DFT (PBEsol) run on bcc Rb, under an applied pressure of 6 GPa finished: isobaric heat capacity Cp at T = 300 K = 25.45 J/(mol K), S_298.15 = 60.29 J/(mol K) [measured: Rb (Im-3m) at ambient pressure: heat capacity = 30.9 J/(mol K) (298 K), standard entropy = 76.78 J/(mol K) (298.15 K)]